DFT results

According to the study of a defect in DD-RSH-CAM (with r2SCAN+rVV10's lattice and size correction), an As-on-Zn antisite in SnIn₂ZnAs₄ (I4̄2m) has a distance of the deepest charge transition level from the closer band edge, calculated with DD-RSH-CAM of 0.20 eV.